Computed values

r²SCAN+rVV10 with HSE06 band edges run on TiC(100)/Sr₄P₂O(001) interface (remark: this method failed a lab check: a barrier's change between two metals on one substrate) finished: n-SBH = 1.37 eV, p-SBH = 0.53 eV
r²SCAN+rVV10 with HSE06 band edges run on P63/mmc Ti2AlC(0001) on P4/mmm TlAlF4(001) (remark: this method failed a lab check: a barrier's change between two metals on one substrate) finished: n-SBH = 1.99 eV, p-SBH = 3.27 eV
r²SCAN+rVV10 with HSE06 band edges run on TiH₂(101)/MgGeN₂(010) interface, lattice match 3 (remark: this method failed a lab check: a barrier's change between two metals on one substrate) finished: n-SBH = 1.63 eV, p-SBH = 2.53 eV
r²SCAN+rVV10 with HSE06 band edges run on film of CuPd(110) on HfSiO₄(100) finished: n-SBH = 2.93 eV